Calculated properties

KAgO in I4/mmm / PET-MAD-S 1.6 (machine-learned potential) / unit cell volume: 528.0 Å³ / number of atoms in the cell: 24
Heusler Pd₂ZrAl / r2SCAN+rVV10 / unit cell volume: 262.6 Å³ / number of atoms in the cell: 16 / volume per atom: 16.41 Å³
In₃PAs₂ in I4̄m2, #119 / DFT-PBE / unit cell volume (Z = 2): 342.5 Å³
Si₂S₃O in C2, #5 / DFT-r2SCAN / unit cell volume (12 atoms): 246.8 Å³
Cs₂SrCaI₆ in Fm3̄m, #225 / DFT-PBEsol / unit cell volume: 1914 Å³ / number of atoms in the cell: 40
CrCu2ScN in P4/mmm / DFT-PBEsol / unit cell volume: 61.50 Å³ / number of atoms in the cell: 5 / volume per atom: 12.30 Å³
HfTiZn in I4mm / DFT-r2SCAN / unit cell volume: 106.9 Å³ / number of formula units Z: 2 / volume per atom: 17.81 Å³
Ba₂TiPbO₆ in P4/mmm, #123 / RPBE / unit cell volume (10 atoms): 152.8 Å³
V4Cr in R-3m / MACE-MPA-0 (machine-learned potential) / unit cell volume (hexagonal axes): 193.3 Å³ / number of formula units Z: 3
AuInZrTe₃ in Cmcm, #63 / r2SCAN+rVV10 / unit cell volume (24 atoms): 663.6 Å³
2H-WSSe / PET-MAD-S 1.6+D3(BJ) (machine-learned potential) / unit cell volume: 115.5 Å³ / number of atoms in the cell: 6
cubic VN / PBE+D3 / unit cell volume (8 atoms): 67.84 Å³ / volume per atom: 8.480 Å³
V₂O₃ in R3̄m, #166 / DFT-PBE / unit cell volume (hexagonal axes): 277.0 Å³ / number of atoms in the cell: 15
Zn6S2SeTe3 in Cm / SevenNet-0 (machine-learned potential) / unit cell volume (Z = 2): 606.7 Å³ / volume per atom: 25.28 Å³
stannite Cu2HgSiTe4 in I-42m / DFT-HSE06 / unit cell volume: 451.4 Å³ / number of formula units Z: 2
LiBaAsF6 in P312 / DFT-r2SCAN / unit cell volume: 141.4 Å³ / number of atoms in the cell: 9 / volume per atom: 15.71 Å³
TiS₂ in R3̄m, #166 / BEEF-vdW / unit cell volume (hexagonal axes): 199.2 Å³ / number of atoms in the cell: 9 / volume per atom: 22.13 Å³
Y2C3 in I-43d / DFT-r2SCAN / unit cell volume (Z = 8): 560.0 Å³ / volume per atom: 14.00 Å³
Li₂CaGeO₄ in I4̄2m, #121 / DFT-PBEsol / unit cell volume (Z = 2): 172.4 Å³
α-LaC₂ / SevenNet-0 (machine-learned potential) / unit cell volume: 102.7 Å³ / number of formula units Z: 2
BiSb in F4̄3m, #216 / PET-OMat-S (machine-learned potential) / unit cell volume: 365.2 Å³ / number of formula units Z: 4 / volume per atom: 45.65 Å³
Ga₃AlP₂Sb₂ in Amm2, #38 / PBE+D3(BJ) / unit cell volume (16 atoms): 390.7 Å³ / volume per atom: 24.42 Å³
FeNiPt2 in P4/mmm / DFT-r2SCAN / unit cell volume (Z = 1): 54.04 Å³ / volume per atom: 13.51 Å³
AlRh₆Si₄ in P6̄m2, #187 / DFT-r2SCAN / unit cell volume (11 atoms): 152.4 Å³